Formula, Symmetry, System, Theory, Remark, Result
MgHg2S3, Cmc21, "Li on Hg's site, in the growth that favours it most", r2SCAN+rVV10 with HSE06 band edges, further charges may be stable, formation energy with Fermi level at valence band top (charge +1) 0.88 eV; formation energy with Fermi level at valence band top (charge -1) 1.19 eV
Li8Nb2O9, P-1, "interstitial O, in the growth that favours it most", r2SCAN with HSE06 band edges, -, formation energy with Fermi level at valence band top (charge +2) -0.21 eV; formation energy with Fermi level at valence band top (charge +1) 0.85 eV; formation energy with Fermi level at valence band top (charge 0) 2.15 eV; formation energy with Fermi level at valence band top (charge -1) 3.81 eV; formation energy with Fermi level at valence band top (charge -2) 6.28 eV
AgCuGa2Se4, I-4, "fluorine at the selenium position, at the allowed chemical potentials that minimize its formation energy", r2SCAN with HSE06 band edges, -, formation energy with Fermi level at valence band top (charge +1) 0.71 eV; formation energy with Fermi level at valence band top (charge -1) 2.83 eV
In2O7Ti2, C2/m, "erbium at the indium position, at the allowed chemical potentials that minimize its formation energy", r2SCAN with HSE06 band edges, -, formation energy with Fermi level at valence band top (charge 0) 0.01 eV
BaP10, Cmc21, "Se on P's site, site 4a at 0 0.19 0.58, in the growth that favours it most", r2SCAN with HSE06 band edges, -, formation energy with Fermi level at valence band top (charge +1) -0.15 eV; formation energy with Fermi level at valence band top (charge 0) 1.17 eV; formation energy with Fermi level at valence band top (charge -1) 2.50 eV
Cu2MgSiSe4, Pmn21, "Li on Mg's site, in the growth that favours it most", r2SCAN with HSE06 band edges, -, formation energy with Fermi level at valence band top (charge 0) 0.63 eV; formation energy with Fermi level at valence band top (charge -1) 0.74 eV
MgP2Si, Pna2_1, "magnesium antisite on the silicon site, at the allowed chemical potentials that minimize its formation energy", r2SCAN with HSE06 band edges, further charges may be stable, formation energy with Fermi level at valence band top (charge -1) 3.37 eV; formation energy with Fermi level at valence band top (charge -2) 4.28 eV
Bi2BrO4Tb, P4/mmm, "iron at the terbium position, at the allowed chemical potentials that minimize its formation energy", r2SCAN with HSE06 band edges, -, formation energy with Fermi level at valence band top (charge 0) 1.55 eV; formation energy with Fermi level at valence band top (charge -1) 3.72 eV